## BaAg2SiSe2S2 [C2], electrons
HSE06 + SOC results
(PF/τ)_max (300 K): 2.8 ×10¹⁰ W/(m K² s)
(PF/τ)_max (600 K): 9.5 ×10¹⁰ W/(m K² s)
(PF/τ)_max (900 K): 18 ×10¹⁰ W/(m K² s)

## tetragonal AgXe$_2$F$_{10}$P [I4/mcm, #140], conduction-band electrons
HSE06 + SOC results
peak thermoelectric power factor per relaxation time at 300 K for a thermopower magnitude of 100 μV/K or more: 7.7 ×10¹⁰ W/(m K² s)